Computed values

When Ca3TeS2 in P-3m1 is calculated with r2SCAN+SOC, the thermopower S (undoped, a direction, 900 K) is -130 μV K⁻¹ and the Seebeck coefficient along c at zero doping and T = 900 K is -909 μV K⁻¹. When AgTeSe3 in C2/m is calculated with r2SCAN+SOC (remark: The undoped crystal's own electrons and holes change the coefficient by 10 μV/K or more up to 10²⁰ per cm³ at 300 K, up to 10²⁰ at 600 K and up to 10²¹ at 900 K, and the second set's often at heavier doping and lower temperature too. Those values, of which some even have their sign reversed, hang on the overlap, and on giving electrons and holes the same relaxation time. r2SCAN can close a real gap. HSE06 gives these bands a gap of 0.16 eV), the Seebeck coefficient S of the undoped material at 300 K is -17 μV K⁻¹, the Seebeck coefficient S of the undoped material at 600 K is -35 μV K⁻¹ and the Seebeck coefficient S of the undoped material at 900 K is -39 μV K⁻¹. We ran HSE06+SOC on YSiTe3 in P-31m and found that its thermopower S (undoped, a direction, 600 K) is -310 μV K⁻¹, its thermopower S (undoped, a direction, 900 K) is -267 μV K⁻¹, its Seebeck coefficient along c at zero doping and T = 600 K is 821 μV K⁻¹ and its Seebeck coefficient along c at zero doping and T = 900 K is 689 μV K⁻¹. We ran HSE06+SOC on zinc phosphide (ZnP4) in P41212 and found that its Seebeck coefficient S of the undoped material at 900 K is 53 μV K⁻¹. When TlScSe2 in R-3m is calculated with HSE06+SOC, the Seebeck coefficient S of the undoped material at 600 K is 388 μV K⁻¹ and the Seebeck coefficient S of the undoped material at 900 K is 250 μV K⁻¹. When Ba4Te2SeS in P2/m is calculated with r2SCAN+SOC, the Seebeck coefficient S of the undoped material at 900 K is -525 μV K⁻¹. We ran r2SCAN+SOC on sodium aluminum arsenide (Na3AlAs2) in Ibam and found that its thermopower S (undoped, a direction, 900 K) is -776 μV K⁻¹, its Sb (undoped, 900 K) is -770 μV K⁻¹ and its Seebeck coefficient along c at zero doping and T = 900 K is -461 μV K⁻¹. When half-Heusler ScPdBi in F-43m is calculated with HSE06+SOC, the Seebeck coefficient S of the undoped material at 300 K is 99 μV K⁻¹, the Seebeck coefficient S of the undoped material at 600 K is 25 μV K⁻¹ and the Seebeck coefficient S of the undoped material at 900 K is 4 μV K⁻¹. When rubidium gold telluride (RbAuTe) in Pmma is calculated with HSE06+SOC, the Seebeck coefficient S of the undoped material at 900 K is -220 μV K⁻¹. When Ga2GeTe in I-42d is calculated with HSE06+SOC, the Seebeck coefficient S of the undoped material at 600 K is -539 μV K⁻¹ and the Seebeck coefficient S of the undoped material at 900 K is -364 μV K⁻¹. When Cu2ScGaO4 in P-3m1 is calculated with r2SCAN+SOC (remark: The undoped crystal's own electrons and holes change the coefficient by 10 μV/K or more up to 10¹⁸ per cm³ at 900 K, and the second set's often at heavier doping and lower temperature too. Those values hang on the gap, and on giving electrons and holes the same relaxation time. r2SCAN usually makes a gap too narrow. HSE06 gives these bands a gap of 2.50 eV), the thermopower S (undoped, a direction, 900 K) is -382 μV K⁻¹ and the Seebeck coefficient along c at zero doping and T = 900 K is -670 μV K⁻¹. We ran r2SCAN+SOC on ordered Bi2Se0.5S2.5 in C2/m (remark: The undoped crystal's own electrons and holes change the coefficient by 10 μV/K or more up to 10¹⁸ per cm³ at 300 K, up to 10²⁰ at 600 K and up to 10²⁰ at 900 K, and the second set's often at heavier doping and lower temperature too. Those values, of which some even have their sign reversed, hang on the gap, and on giving electrons and holes the same relaxation time. r2SCAN usually makes a gap too narrow. HSE06 gives these bands a gap of 0.44 eV) and found that its Seebeck coefficient S of the undoped material in its most conductive direction at 300 K is -378 μV K⁻¹, its Seebeck coefficient S of the undoped material in its most conductive direction at 600 K is -216 μV K⁻¹, its Seebeck coefficient S of the undoped material in its most conductive direction at 900 K is -163 μV K⁻¹, its Seebeck coeff. (intrinsic, 2nd most conductive direction, 300 K) is -382 μV K⁻¹, its Seebeck coeff. (intrinsic, 2nd most conductive direction, 600 K) is -252 μV K⁻¹ and its Seebeck coeff. (intrinsic, 2nd most conductive direction, 900 K) is -206 μV K⁻¹. We ran r2SCAN+SOC on KCuO in I4/mmm (remark: The undoped crystal's own electrons and holes change the coefficient by 10 μV/K or more up to 10¹⁸ per cm³ at 900 K, and the second set's often at heavier doping and lower temperature too. Those values hang on the gap, and on giving electrons and holes the same relaxation time. r2SCAN usually makes a gap too narrow; The holes are so heavy that they may hop rather than move in bands, which the calculation assumes) and found that its thermopower S (undoped, a direction, 900 K) is -963 μV K⁻¹ and its Seebeck coefficient along c at zero doping and T = 900 K is -288 μV K⁻¹. When Ag2HgSiTe4 in I-42m is calculated with HSE06+SOC, the Seebeck coefficient S of the undoped material at 300 K is -579 μV K⁻¹, the Seebeck coefficient S of the undoped material at 600 K is -303 μV K⁻¹ and the Seebeck coefficient S of the undoped material at 900 K is -220 μV K⁻¹. We ran r2SCAN+SOC on La2N2S in C2/c (remark: The undoped crystal's own electrons and holes change the coefficient by 10 μV/K or more up to 10¹⁹ per cm³ at 900 K, and the second set's often at heavier doping and lower temperature too. Those values hang on the gap, and on giving electrons and holes the same relaxation time. r2SCAN usually makes a gap too narrow. HSE06 gives these bands a gap of 1.26 eV) and found that its Seebeck coefficient S of the undoped material at 600 K is -29 μV K⁻¹ and its Seebeck coefficient S of the undoped material at 900 K is 30 μV K⁻¹. We ran r2SCAN+SOC on titanium palladium antimonide (Ti3Pd4Sb4) in I-42m (remark: The undoped crystal's own electrons and holes change the coefficient by 10 μV/K or more up to 10¹⁸ per cm³ at 600 K and up to 10¹⁹ at 900 K, and the second set's often at heavier doping and lower temperature too. Those values hang on the gap, and on giving electrons and holes the same relaxation time) and found that its thermopower S (undoped, a direction, 600 K) is 256 μV K⁻¹, its thermopower S (undoped, a direction, 900 K) is 140 μV K⁻¹, its Seebeck coefficient along c at zero doping and T = 600 K is -199 μV K⁻¹ and its Seebeck coefficient along c at zero doping and T = 900 K is -23 μV K⁻¹.